MnFeNbO6 [R3] was studied in r2SCAN+U, where its formation energy equals -2.19 eV/atom.
ScHfAl [P63/mmc] was studied in DFT-PBE, where its formation energy equals -0.28 eV/atom.
Within r2SCAN+rVV10, Rb2SiTe3 [P-1] is found to have a formation energy of -0.79 eV/atom.
Within DFT (r2SCAN), YAgSn [P63mc] is found to have a formation energy of -0.67 eV/atom.